Computed values

crystal & space group & theory & intraband plasma frequency [eV] & Fermi-surface rms average of vF [×10⁵ m/s] & ρ·λ [×10⁻¹⁶ Ω m²] & ħω_p,min [eV] & highest plasma frequency ωp in any direction [eV] & ρλ product along the best axis [×10⁻¹⁶ Ω m²] \\
\hline
intermetallic Ti3IrGa2 & C2/c & DFT (r2SCAN) & 2.21 & 1.98 & 22.8 & 2.08 & 2.27 & 21.9 \\
intermetallic Y4Ir4Ga & C2/m & DFT (r2SCAN) & 2.76 & 3.50 & 25.3 & 1.93 & 3.51 & 17.1 \\